{"formula": "SrHf0.75Sn0.25O3", "sg": "I4/mcm, no. 140", "case": "random-alloy phase", "xc": "r²SCAN", "remark": "The cell didn't keep the structure that is given, since the atoms of one kind of site moved 0.32 Å together, so its values are those of a distorted form", "mean bond length dav(Hf–O) [Å]": 2.08, "mean bond length dav(Sn–O) [Å]": 2.06}